First-principles data

r2SCAN + SOC run on inverse perovskite Yb₃PbO (remark: The undoped crystal's own electrons and holes change the coefficient by 10 μV/K or more up to 10²¹ per cm³ at 300 K, up to 10²¹ at 600 K and up to 10²¹ at 900 K, and the second set's often at heavier doping and lower temperature too. Those values, of which some even have their sign reversed, hang on the overlap, and on giving electrons and holes the same relaxation time. r2SCAN can close a real gap; The holes are so heavy that they may hop rather than move in bands, which the calculation assumes) finished: intrinsic Seebeck coefficient at room temperature = -65 μV K⁻¹, intrinsic Seebeck coefficient at 600 K = -82 μV K⁻¹, intrinsic Seebeck coefficient at 900 K = -98 μV K⁻¹
DFT (r2SCAN) run on MoNi3Zn2 (P4/mmm) finished: width of the hyperbolic region = 0.00 eV, mean ε2 over 800–2500 nm (interband only, no Drude term) = 43
DFT (PBEsol) run on Hg₂SSe (P-4m2), constrained to the Cd₂SSe lattice finished: softest optical mode frequency at q = 0 (negative if unstable) = 11.18 1/cm
hybrid DFT (HSE06) run on VSb₂F₈ (C2/c) finished: theoretical E_g = 2.8 eV
r2SCAN with HSE06 band edges run on sinoite (Si₂ON₂), Ni replacing Si (remark: further charges may be stable) finished: transition level ε(3−/2−) measured from the VBM = 6.47 eV, transition level ε(3−/2−) measured down from the CBM = 0.13 eV
r2SCAN+rVV10 shifted to the HSE06 gap run on C₁₀H₁₆Br₄Se (C2/c) finished: refractive index along the b axis at 589 nm = 1.79, refractive index at 589 nm in a direction 14° from the a axis = 1.80, n at 589 nm along the indicatrix axis 57° from the crystallographic c axis = 2.23
hybrid DFT (HSE06) run on MnIBr (P2₁/c) finished: maximum absolute local magnetic moment on Mn (atomic-sphere integration) = 4.56 μ_B
DFT (r2SCAN) run on Mg₂NbN₃ (Cmc2₁) finished: theoretical smallest direct band-gap energy E_g,dir = 3.19 eV
r2SCAN+rVV10 run on amorphous (HfO₂)₀.₉₃(TiO₂)₀.₀₇ (remark: a learned potential made the glass; this method failed its lab check; its conductivities tend to be low) finished: Allen-Feldman thermal conductivity at 100 K = 0.412 W/(m·K), Allen-Feldman thermal conductivity at 150 K = 0.570 W/(m·K), Allen-Feldman thermal conductivity at 200 K = 0.693 W/(m·K), Allen-Feldman thermal conductivity at 250 K = 0.784 W/(m·K), Allen-Feldman thermal conductivity at 400 K = 0.933 W/(m·K), Allen-Feldman thermal conductivity at 500 K = 0.979 W/(m·K)
DFT (r2SCAN) run on AgIrSbO₆(0001) (P-31c), outermost layer Ag, subsurface 3 O finished: WF = 4.9 eV
DFT (r2SCAN) run on Ba₂AgAuZn (P2₁/m) finished: volume-normalised absorption cross-section of a small spherical particle in water over 400–700 nm = 36 μm²/μm³, volume-normalised absorption cross-section of a small spherical particle in water over 700–1350 nm = 6.3 μm²/μm³
DFT (r2SCAN) run on Sc₃HfRu₄ (R-3m) finished: ΔE_f = -0.7 eV atom⁻¹